Calculated properties

TiTaCo2Ir2Zn2 [P-4m2] | r2SCAN | Ti-site Vzz: 0.07 ×10²¹ V/m² | Ti NQCC (absolute value): 0.391 MHz | highest Ti NQR frequency: 0.082 MHz